Calculated properties

MoCu3Te4 (space group P-43m) by DFT-r2SCAN => unit cell volume (8 atoms) 204.7 Å³, volume per atom 25.59 Å³